Simulation summary

Calculations on Ta2BaO6 (space group P-31m, No. 162) (biaxial ε∥ = +0.8%, (0001) plane) with HSE06+BSE yield a binding energy of the lowest zero-momentum exciton of 1.093 eV, a lowest dipole-allowed exciton energy of 4.861 eV and a RI at 589 nm (incl. excitons) of 2.091.